Calculated properties

Rh₂Pd₇ (Fmmm, no. 69)
functional: AM05
average DOS within approximately ±0.2 eV of the Fermi level: 1.968 states/eV per atom
degree of spin polarisation around EF: -7.39 %
maximum local spin moment: 0.588 μ_B

Mg₇Sb (P6̄m2, no. 187)
functional: DFT-LDA
average DOS within approximately ±0.2 eV of the Fermi level: 0.346 states/eV per atom

Ti₆C₃O₂ (C2/m, no. 12), (110) slab, 4.3 Å film
functional: r2SCAN meta-GGA
average DOS within approximately ±0.2 eV of the Fermi level: 0.679 states/eV per atom

Sr₂Zn₂GeSn (P6̄m2, no. 187)
functional: r2SCAN meta-GGA
average DOS within approximately ±0.2 eV of the Fermi level: 0.215 states/eV per atom
G_VRH: 34.37 GPa
modulus of elasticity (Hill average): 82.75 GPa
C11: 114.3 GPa
C12: 24.54 GPa
C13: 25.69 GPa

β-WB (Cmcm)
functional: DFT (PBEsol)
average DOS within approximately ±0.2 eV of the Fermi level: 0.400 states/eV per atom
avg. Fermi velocity vF: 6.576 10⁵ m/s

V₃Mo₂ (R3̄m, no. 166), at 6 GPa
functional: DFT (PBEsol)
average DOS within approximately ±0.2 eV of the Fermi level: 0.822 states/eV per atom

Ge₃Si₂C (I4̄m2, no. 119), +1% biaxial strain in the (001) plane, other dimensions held
functional: PBEsol+D3(BJ)
average DOS within approximately ±0.2 eV of the Fermi level: 0.049 states/eV per atom

Y₂NiZn (P4/mmm, no. 123)
functional: r2SCAN meta-GGA
average DOS within approximately ±0.2 eV of the Fermi level: 0.588 states/eV per atom
avg. Fermi velocity vF: 4.893 10⁵ m/s